At the r²SCAN level, AlAsCdTe (R3m, #160) shows a magnetic moment per formula unit of 0.00 μB.

At the r²SCAN level, BaHgZn (Pnma, #62) shows a net magnetic moment of 0.00 μB per formula unit.

According to r2SCAN+rVV10, Mo₂RbS₃W (P2₁/m, #11) has a net magnetic moment of 0.00 μB/formula unit.

At the r2SCAN+U level, Cu₂NiO₄ (C2/c, #15) shows a total spin moment of 0.00 μB/formula unit.

According to PBEsol, MnN₃Th₂ (C2/m, #12) has a total magnetic moment of 0.00 μB/formula unit.

According to r²SCAN, V5IrSi2 (Pmmm) has a net magnetic moment of 0.00 μB per formula unit.

According to PBE, HfS₄V (Pc, #7) (remark: another spin order may be lower) has a magnetic moment of 1.00 μB/formula unit.

At the r2SCAN+rVV10 level, Br₂N₈Rb₄ (Amm2, #38) shows a total magnetic moment per formula unit of 0.00 μB.

At the HSEsol level, AlInS₃ (P6₁, #169) shows a total spin moment per formula unit of 0.00 μB.

At the r²SCAN level, CSnTi₂ (P6̄m2, #187) shows a magnetic moment of 0.00 μB/formula unit.

At the LDA level, Ca3FeCu2O6 (C2/m) (remark: another spin order may be lower) shows a net magnetic moment of 3.36 μB per formula unit.

At the r²SCAN level, AsCr₂Na₂S₆ (C2/m, #12) shows a net magnetic moment of 5.00 μB/formula unit.

According to HSE06, MnNi2CuN (P4/mmm) (remark: not the ground state) has a magnetic moment of 5.01 μB/formula unit.

According to r2SCAN+U+rVV10, Co(H₂PO₂)Cl·H₂O (Pbca, #61) has a net magnetic moment of 0.00 μB/formula unit.

At the r²SCAN level, In₅Rh₃Sn₂ (Fmmm, #69) shows a total spin moment per formula unit of 0.00 μB.

According to r2SCANh, Mg₇O₃₂SrZn₂₄ (P1, #1) has a magnetic moment of 0.00 μB/formula unit.

At the r2SCAN+U level, KMoO₂ (R3̄m, #166) shows a magnetic moment per formula unit of 0.00 μB.

According to PBEsol+SOC, FeMgMnV (F4̄3m, #216) (remark: doubtful; another spin order may be lower) has a net moment per formula unit of 3.22 μB.

According to r2SCAN+rVV10, FO₃SeTm (P2₁/c, #14) (remark: 4f moments left out) has a net magnetic moment of 0.00 μB/formula unit.

According to r2SCAN+rVV10, GdPS₂Se₂ (P1̄, #2) has a total magnetic moment of 0.00 μB per formula unit.

According to r²SCAN, Ni₂RuV₅ (P4̄m2, #115) has a net magnetic moment of 2.51 μB/formula unit.

According to HISS, clinopyroxene GeMnO₃ (remark: not the ground state) has a magnetic moment of 5.0 μB/formula unit.

At the r²SCAN level, O₅Tl₄U (I4/m, #87) shows a total spin moment of 0.00 μB per formula unit.

At the r²SCAN level, CNdPRu₂ (Cmcm, #63) (remark: another spin order may be lower) shows a total magnetic moment of 3.14 μB per formula unit.